First-principles data

r²SCAN run on modderite (AsCo) finished: electric field gradient Vzz at Co = -0.21 ×10²¹ V/m², Co-site field-gradient asymmetry parameter = 0.47, unsigned quadrupole coupling constant (QCC) of Co = 2.17 MHz, frequency of the uppermost Co NQR line = 0.455 MHz, electric field gradient Vzz at As = 10.4 ×10²¹ V/m², As-site field-gradient asymmetry parameter = 0.73